Q: What does r2SCAN with HSE06 band edges give for Zn on CdSe(000-1) (remark: this method failed a lab check: a barrier's change between two contacts on one III–V crystal; this method failed a lab check: a barrier's change between two nitrides or other such compounds on Si or Ge)?
A: The electron barrier is 0.0487 eV and the hole barrier is 1.37 eV.

Task: estimate the HISS result for TaW3 [Immm] (+1% biaxial strain in the (001) plane).
Answer: volume 16.3 Å³/atom

Q: What does DFT (r2SCAN) give for Ta5CN4 [Amm2]?
A: The bulk modulus is 347 GPa.

Task: estimate the r2SCAN+rVV10 result for cerium sulfide iodide (CeSI) [Pbca].
Answer: effective density of valence states at 300 K 7.8e+20 per cm³, distance to the next valence band of its spin 0.00 eV and distance to the valence top of the other spin 1.29 eV

Q: What does r2SCAN with HSE06 band edges give for Br substituting for S in KPt<sub>2</sub>S<sub>3</sub> [R-3m]?
A: The emission width at 300 K (hole capture at charge 0) is 0.39 eV.

Q: What does r2SCAN+rVV10 with HSE06 band edges give for Ti substituting for Si in silicon disulfide (SiS<sub>2</sub>) [P2<sub>1</sub>/c]?
A: The emission width at 300 K (hole capture at charge -1) is 0.36 eV.

Q: What does DFT (r2SCAN) give for La<sub>2</sub>VAgN [P4/mmm]?
A: The width of hyperbolic range is 0.00 eV and the mean interband ε2 from 800 to 2500 nm is 23.

Task: estimate the HLE16 result for AgAlS2 [P3m1].
Answer: mean electronic relative permittivity 5.606 and long-wavelength refractive index (mean over directions) 2.368
Experimentally, AgAlS2 (chalcopyrite, I-42d) has a refractive index of 2.3.

Q: What does DFT (r2SCAN) give for beta-ditantalum hydride?
A: The mean interband ε2 from 800 to 2500 nm is 19.

Task: estimate the DFT (r2SCAN) result for U<sub>2</sub>FeAl<sub>20</sub> [I-42m].
Answer: field gradient Vzz (Fe) 2.87 ×10²¹ V/m² and field gradient's asymmetry (Fe) 0.17

Task: estimate the DFT (r2SCAN) result for Mo<sub>2</sub>Ni<sub>3</sub>Pt<sub>3</sub> [Immm].
Answer: field gradient's asymmetry (Mo) 0.09

Task: estimate the hybrid DFT (HSE06) result for O on N's site in MgGa2SiN4 [I-42m] (remark: further charges may be stable).
Answer: transition level above valence band (+1/0) 4.15 eV and transition level below conduction band (+1/0) 0.05 eV

Q: What does r2SCAN+rVV10 give for CaAgScCl6 [P-31c]?
A: The field gradient Vzz (Ag) is 0.32 ×10²¹ V/m², the field gradient's asymmetry (Ag) is 0.00, the field gradient Vzz (Ca) is 0.95 ×10²¹ V/m², the field gradient's asymmetry (Ca) is 0.00, the quadrupole coupling size (Ca) is 0.937 MHz and the highest NQR line (Ca) is 0.201 MHz.

Task: estimate the DFT (r2SCAN) result for Ta4ZnAlC2 [P-6m2].
Answer: reflectance (450 nm) 42 %, reflectance (550 nm) 44 %, reflectance (633 nm) 52 % and reflectance (650 nm) 54 %

Q: What does r2SCAN+rVV10 give for hexagonal MoP (10-10) on top of hexagonal CdSe (11-20)?
A: The shortest distance across is 2.40 Å and the interface dipole is 0.74 eV.

Q: What does DFT (PBEsol) give for Tl<sub>2</sub>MnSiS<sub>4</sub> [I-42m] (lattice parameters set to Tl<sub>2</sub>MnSiSe<sub>4</sub> values) (remark: doubtful)?
A: The hole mass (harmonic mean over directions) is 1.548 m_e.